Simulation summary

NiAs-type SnCu, -1% uniaxial strain along [0001]; LDA (remark: doubtful); uniaxial tensile stress (negative in compression) -1.392 GPa